triclinic C21H12ClN3O in No. 2
functional: r²SCAN+rVV10
mean Bader charge (C): 0.20 e
mean Bader charge (H): 0.09 e
mean Bader charge (O): -1.19 e
mean Bader charge (N): -1.26 e
mean Bader charge (Cl): -0.27 e

CaHf8S16 in P-3m1
functional: r²SCAN+rVV10
mean Bader charge (Ca): 1.54 e
mean Bader charge (Hf): 2.17 e
mean Bader charge (S): -1.18 e

triclinic C8H6Br4 in No. 2
functional: r²SCAN+rVV10
mean Bader charge (C): -0.01 e
mean Bader charge (H): 0.09 e
mean Bader charge (Br): -0.11 e

tetragonal Y2PtSi2 in No. 127
functional: DFT (r2SCAN)
mean Bader charge (Y): 1.51 e
mean Bader charge (Pt): -1.77 e
mean Bader charge (Si): -0.62 e